SiSn (space group Cm), external pressure of 3 GPa by DFT-LDA -> lowest zone-centre optic mode frequency (negative when imaginary) 46.65 cm-1
Ce2CmO6 (space group P-3m1) by r2SCAN meta-GGA -> Re ε$_r$ at 633 nm wavelength 9.2, imaginary part of the dielectric constant at a wavelength of 633 nm 2.5
Cu3Au-type VPt$_3$, uniaxial [001] strain of -1.5% by GGA-PBEsol -> lowest zone-centre optic mode frequency (negative when imaginary) 111.2 cm-1
In$_7$GaSn$_4$ (space group C2/m), 119Sn Mössbauer effect by r2SCAN meta-GGA -> mean isomer shift δ with respect to CaSnO$_3$ or SnO$_2$ 2.63 mm/s
YRh3O6 (space group Cmmm), (110) surface, ending in 2 O over YRh by r2SCAN meta-GGA -> work function Φ 6.38 eV
Cu3Au-type ScIr$_3$ by PBEsol with spin–orbit coupling -> ω$_p$ 5.7 eV, rms Fermi velocity 0.39 ×10⁶ m/s, electron–phonon coupling-weighted log-average phonon energy ħω_log 15 meV, coupling-weighted RMS phonon energy 17 meV, Eliashberg function moment 2∫ω α²F(ω) dω 210 meV², energy below which phonons contribute 50% of the EPC constant λ 15 meV
RuGa3 (space group P42/mnm), (001) surface, ending in half a plane of Ga over Ga, from the bulk band edges by HSE06 hybrid DFT -> surface ionization potential 4.47 eV
SrZn2Sn2 (space group P21/m) by rev-vdW-DF2 (remark: doubtful: it includes the strain energy of another functional's geometry) -> formation energy from the elements -0.32 eV/atom